Q: What does rev-vdW-DF2 give for PtRh [P4/mmm, #123]?
A: The volume is 14.7 Å³ per atom.